First-principles data

Calculations on neutral interstitial H (Hᵢ) in zinc-blende indium arsenide [F-43m] (32-atom cell, As-rich) with MACE-MPA-0 (machine-learned potential) yield an E_f of 1.2 eV.
With HSE06, we obtain for a substitutional Ga dopant adjacent to a substitutional B dopant (GaGe–BGe) in diamond-cubic germanium a binding energy of the complex (isolated defects minus complex) for B_Ge′ + Ga_Ge′ → (B_Ge–Ga_Ge)′′ of -0.30 eV.
With r2SCAN, we obtain for Pt₂Pd₂Nb [C2/m] a reflectivity at 450 nm of 65 %, a reflectivity at 550 nm of 61 %, a reflectivity at 633 nm of 59 % and a reflectivity at 650 nm of 59 %.
With r2SCAN+rVV10 with HSE06 band edges, we obtain for P-6m2 NbN(10-10) on I-42d CdSnP2(100) (remark: this method failed a lab check: a barrier's change between two metals on one substrate) an electron Schottky barrier of 0.583 eV and a hole Schottky barrier of 0.616 eV.
Calculations on Y2SeS [R3m] with r2SCAN (remark: without LO-TO splitting) yield a highest-frequency Γ mode without LO–TO splitting of 315 1/cm.
With r2SCAN, we obtain for Hf₂MnS₄ [C2/m] a logarithmic derivative of the magnetic moment with respect to volume of 0.49 and a bulk modulus of elasticity of 75.5 GPa.
Calculations on SnCdCu₂Se₃S [Cm] (at 300 K) with r2SCAN yield a frequency at 50% cumulative lattice thermal conductivity of 25 1/cm and a frequency at 90% cumulative lattice thermal conductivity of 56 1/cm.
Calculations on interstitial Lu (Luᵢ) in Lu₃B₅O₁₂ [Pmna] with r2SCAN with HSE06 band edges yield a ZPL energy for hole capture by the +2 charge state of 4.69 eV, a reorganization energy for hole capture by the q = +2 defect of 1.03 eV, a mean phonon energy E_ph for capture of a hole by the +2 charge state of 76 meV, a lower bound on the electron–phonon coupling strength (Huang–Rhys S) for hole capture at defect charge +2 of 13.5, a classical activation energy for non-radiative capture of a hole by the defect with charge +2 of 3.27 eV and an E_em (radiative h⁺ capture, initial charge +2) of 3.66 eV.